crystal & symmetry & case & functional & remark & result \\
\hline
bismuth iridate pyrochlore & - & Bi(4f) photoemission peak, reference: bismuth, in space group 166 & r2SCAN & - & electron binding energy with the Fermi level taken as zero 157.99 eV; core-level shift 0.99 eV; initial-state contribution to the core-level shift 0.53 eV; core-hole screening contribution to the binding energy shift 0.46 eV \\
MnFeAl2 & P4/mmm & Fe 2p3/2 core level & HSE06 & - & electron binding energy with the Fermi level taken as zero 705.27 eV \\
tetragonal Si3C & P-4m2, No. 115 & Si(2p3/2) photoemission peak & HSE06 & The crystal has few states at the Fermi level, so the lifted electron may raise that level in the supercell, and the energy with it. In r2SCAN such crystals' lines lay up to 0.8 eV above those with the electron taken out & electron binding energy with the Fermi level taken as zero 99.58 eV \\
Ta2B & I4/mcm & Ta 4f core level, reference: tantalum, in space group 229 & r2SCAN & - & electron binding energy with the Fermi level taken as zero 22.19 eV; core-level shift 0.59 eV; initial-state contribution to the core-level shift 0.40 eV; core-hole screening contribution to the binding energy shift 0.19 eV \\
tetragonal MnFe2PtN & P4/mmm, No. 123 & N(1s) photoemission peak, reference: TiN, in space group 225 & r2SCAN & - & electron binding energy with the Fermi level taken as zero 397.42 eV; core-level shift 0.25 eV; initial-state contribution to the core-level shift 0.33 eV; core-hole screening contribution to the binding energy shift -0.09 eV \\
hexagonal LuAgSi & P-62m, No. 189 & Ag(3d) photoemission peak, reference: silver, in space group 225 & r2SCAN & - & electron binding energy with the Fermi level taken as zero 369.06 eV; core-level shift 0.76 eV; initial-state contribution to the core-level shift 0.85 eV; core-hole screening contribution to the binding energy shift -0.10 eV \\
PdSn3 & Cmce & Sn 3d core level, reference: white tin, in space group 141 & r2SCAN & - & electron binding energy with the Fermi level taken as zero 485.14 eV; core-level shift 0.24 eV; initial-state contribution to the core-level shift 0.17 eV; core-hole screening contribution to the binding energy shift 0.07 eV \\
tetragonal CaFe2Si2 & I4/mmm, No. 139 & Si(2p3/2) photoemission peak & HSE06 & - & electron binding energy with the Fermi level taken as zero 98.39 eV \\